Formula, Symmetry, Functional, Distance to the next valence band of its spin [eV]
Gd6CrSi2S14, P1, DFT-r2SCAN, 1.31
CaPbMn2F8, Cmmm, r²SCAN+U, 0.00
Rb3PbNi2F9, P-3m1, r²SCAN+U, 0.64
Ba2MgFe2B2P4O18, P-1, r²SCAN+U, 1.27
knebelite (MnFeSiO4), -, r²SCAN+U, 0.00
RbTl2VCl5, Immm, r²SCAN+U+rVV10, 0.00
MgTi11O20, Cm, r²SCAN+U, 0.00
CrTiVSe4, Cm, DFT-r2SCAN, 0.30